{"compound": "V3PtB4", "space_group": "No. 47", "method": "DFT-PBE", "magnetic moment [μB/formula unit]": 0.00}
{"compound": "FeCoPt2", "space_group": "Fm-3m", "method": "DFT-PBE", "remark": "not the ground state", "net magnetic moment [μB/formula unit]": 5.59}
{"compound": "Cu2BeO2", "space_group": "I41/acd", "method": "DFT-r2SCAN", "magnetic moment [μB per formula unit]": 0.00}
{"compound": "Sr2LaSbS2", "space_group": "No. 164", "method": "r2SCAN+rVV10", "magnetic moment per formula unit [μB]": 0.00}
{"compound": "BiFeO3", "space_group": "No. 160", "method": "LDA+U", "remark": "other calculations of this phase find no net moment", "total magnetic moment per formula unit [μB]": 4.99}
{"compound": "PdPb3", "space_group": "No. 64", "method": "DFT-r2SCAN", "magnetic moment per formula unit [μB]": 0.00}
{"compound": "C20H8CoN6S8", "space_group": "No. 2", "method": "r2SCAN+rVV10", "net moment per formula unit [μB]": 1.00}
{"compound": "Ta3MnRu4", "space_group": "No. 47", "method": "DFT-r2SCAN", "net moment per formula unit [μB]": 0.2}
{"compound": "PuSeI", "space_group": "No. 59", "method": "r2SCAN+rVV10", "remark": "the magnetic order is undecided", "total spin moment [μB/formula unit]": 5.00}
{"compound": "MgAl2GeAs4", "space_group": "No. 82", "method": "r2SCAN+rVV10", "magnetic moment [μB/formula unit]": 0.00}
{"compound": "CaNiGa2", "space_group": "No. 63", "method": "DFT-r2SCAN", "magnetic moment [μB per formula unit]": 0.00}
{"compound": "KBi5S8", "space_group": "Cm", "method": "DFT-HSE06", "net moment per formula unit [μB]": 0.00}